Crystal  Symmetry  Functional  Result
Cs4GaI5  I4  r2SCAN+rVV10  volume of the unit cell 1046 Å³; number of atoms in the cell 20
HgZn2Te3  Imm2  r2SCAN+rVV10  volume of the conventional unit cell (12 atoms) 361.2 Å³